GGA-PBEsol run on BeZn4S3Te2 (space group R3m, no. 160), -1% isotropic strain within the (10-10) plane finished: lowest optical phonon at the zone centre (negative if imaginary) = 31.58 cm⁻¹
PET-MAD-S 1.6 (machine-learned potential) run on InGa2AlN2As2 (space group Pm, no. 6), with the lattice vectors of InGa2AlN2P2 finished: lowest optical phonon at the zone centre (negative if imaginary) = 62.01 cm⁻¹
GGA-PBEsol run on Zr4CN3 (space group Amm2, no. 38) finished: lowest optical phonon at the zone centre (negative if imaginary) = 111.2 cm⁻¹, electron-phonon coupling constant λ = 0.956, electrons' mean free path at 300 K = 1.862 nm
r²SCAN run on HfRuCuSi2 (space group I-4m2, no. 119), +0.75% isotropic strain within the (001) plane finished: lowest optical phonon at the zone centre (negative if imaginary) = 112.2 cm⁻¹
r2SCAN+D3(BJ)-ATM run on SrCaTi2N4 (space group P4mm, no. 99) finished: lowest optical phonon at the zone centre (negative if imaginary) = 118.7 cm⁻¹